- hexagonal LiMnBO₃, evaluated at temperature T = 300 K: r²SCAN+U v_median of heat carriers along the axis of largest κ 3.6 km/s, τ_median of heat carriers along the axis of largest κ 5.6 ps
- RbBiO₂ (space group No. 15), evaluated at temperature T = 300 K: r2SCAN median group velocity v_g of the heat carriers in the most thermally resistive direction 0.96 km/s, median lifetime of heat-carrying phonons along the direction of lowest thermal conductivity 19 ps